r²SCAN predicts that the (210) surface of BiCaLi in Pnma has a surface energy γ of 0.61 J m-2. r²SCAN predicts that the (001) surface of chalcopyrite CdGeP2 in I-42d has a surface energy γ of 0.83 J m-2. DFT-LDA gives the (10-10) surface of In3FeSc3Ge2 in P-62m (12.2 Å film) (remark: doubtful: it includes the strain energy of another functional's geometry) a surface energy γ of 1.26 J m-2. r2SCAN+rVV10 gives the (111) surface of Ba6RuPo2 in Fm-3m a surface energy γ of 0.31 J m-2. r2SCAN+SOC gives the (100) surface of LaIrGeN in P4/nmm (12.1 Å film) a surface energy γ of 1.36 J m-2. r²SCAN gives the (01-12) surface of BaCd2As2O8 in R-3 a surface energy γ of 0.62 J m-2. r²SCAN gives the (100) surface of TbCsP4O12 in P21 (top layer O, then O and P) a surface energy γ of 0.50 J m-2. r²SCAN gives the (110) surface of Ga4Ba5Se10 in Cmme (remark: perhaps lowered by a distortion) a surface energy γ of 0.43 J m-2. r²SCAN predicts that the (001) surface of FeSm2BaTe5 in I4/mcm has a surface energy γ of 0.41 J m-2. WC predicts that the (110) surface of Zn2Ca3Ge4 in C2/m (11.7 Å film) (remark: doubtful: it includes the strain energy of another functional's geometry) has a surface energy γ of 0.93 J m-2. r²SCAN gives the (102) surface of MoWSi4 in P4/mmm a surface energy γ of 2.48 J m-2. r²SCAN predicts that the (001) surface of Rh5La2B4 in Fmmm (top layer a half layer of Rh, then La) has a surface energy γ of 2.07 J m-2. r²SCAN predicts that the (110) surface of AuAg32Li8F39 in P4 has a surface energy γ of 0.47 J m-2. r2SCAN+SOC predicts that the (100) surface of SrV3O8 in C2/m (4.3 Å film) has a surface energy γ of 1.59 J m-2. r2SCAN+rVV10 gives the (021) surface of zinc chromate in Cmcm (no spin) a surface energy γ of 0.74 J m-2. PET-OMAD-S (machine-learned potential) predicts that the (110) surface of MgSc2Ir in P4/mmm (17.6 Å film) has a surface energy γ of 1.12 J m-2.